| crystal | space group | functional | conventional cell volume [Å³] | number of formula units Z |
|---|---|---|---|---|
| La4FeGe | P-1 | r²SCAN | 358.1 | 2 |